Calculated properties

MgNi2Pd8 [P-1] by r2SCAN -> electronic DOS at the Fermi energy 0.70 per eV per atom
anorthite (CAS2) [P-1, triclinic] by r2SCAN -> shear modulus μ 43.7 GPa, tensile modulus 113 GPa, Poisson's ratio 0.29, density 2.77 g/cc, K 87.1 GPa, universal anisotropy index A^U 0.74 [expt.: shear modulus = 39.9 GPa (anorthite, single crystal, 298 K, isotropic average), Young's modulus = 99 GPa (Ca-feldspar), Poisson's ratio = 0.303 (Ca-feldspar), density = 2.77 g/cm³ (anorthite, 293 K), bulk modulus = 83.1 GPa (anorthite P-1, single crystal, isothermal, K' fixed at 4, Al-Si order parameter 0.85, single-crystal X-ray diffraction)]
Ag6Br8Mg [Fm-3m, cubic] by r2SCAN+rVV10 -> Bader partial charge averaged over Ag sites 0.53 e, Bader partial charge averaged over Mg sites 1.71 e, Bader partial charge averaged over Br sites -0.61 e
GaMo2Ti [P4/mmm, tetragonal] by PBEsol (remark: doubtful: the cell is unstable against strain in DFT) -> elastic stiffness constant C11 233.4 GPa, elastic stiffness constant C12 254.8 GPa, elastic stiffness constant C13 133.2 GPa, elastic stiffness constant C33 293.4 GPa, elastic stiffness constant C44 78.33 GPa